| compound | space group | method | energy above the convex hull [meV/atom] | cohesive energy [eV/atom] | ρ_calc [g/cc] | expt. |
|---|---|---|---|---|---|---|
| silver copper sulfide | Fddd, No. 70 | r2SCAN meta-GGA | 58 | 3.38 | 5.99 | AgCuS (stromeyerite, Cmcm): density = 6.26 g/cm³ (calculated from X-ray cell) |